L21 VNi2Sn; rMS-RPBEl (remark: other calculations of this phase find no net moment); magnetic moment: 1.99 μB per formula unit
MoVSe4 (space group P-6m2, hexagonal); rev-vdW-DF2; magnetic moment: 0.86 μB per formula unit
Tl2WCl6 (space group I4/mmm, tetragonal); DFT-r2SCAN (remark: the magnetic order is undecided); magnetic moment: 0.00 μB per formula unit
CsGaTiO4 (space group Pna2_1, orthorhombic); DFT-HSE06; magnetic moment: 0.00 μB per formula unit
BaGaGe (space group P-6m2, hexagonal); r2SCAN+rVV10; magnetic moment: 0.00 μB per formula unit
MnAsS4 (space group C2/m); DFT-HSE06; magnetic moment: 2.11 μB per formula unit
PbSiSe3 (space group P21/c); r2SCAN+rVV10; magnetic moment: 0.00 μB per formula unit
InVF3 (space group R-3, rhombohedral); DFT-r2SCAN; magnetic moment: 0.00 μB per formula unit
Mg2Al2Se4S (space group P-3m1, trigonal); vdW-DF3-opt2; magnetic moment: 0.00 μB per formula unit
ZrIr2Si2 (space group P4/nmm, tetragonal); DFT-r2SCAN; magnetic moment: 0.00 μB per formula unit
PrBi2O4I (space group P4/mmm, tetragonal); DFT-PBEsol (remark: other calculations of this phase find no net moment); magnetic moment: 1.88 μB per formula unit
Cs2HgGeO4 (space group I-4, tetragonal); r2SCANh; magnetic moment: 0.00 μB per formula unit